Mg2HgCdSe4 (I-42m), holes
functional: HSE06 + spin-orbit coupling
thermoelectric power (TEP) at 300 K with doping of 1e+18 per cubic centimetre: 499 μV/K
thermoelectric power (TEP) at 300 K with doping of 1e+19 per cubic centimetre: 311 μV/K
thermoelectric power (TEP) at 300 K with doping of 1e+20 per cubic centimetre: 160 μV/K
thermoelectric power (TEP) at 300 K with doping of 1e+21 per cubic centimetre: 57 μV/K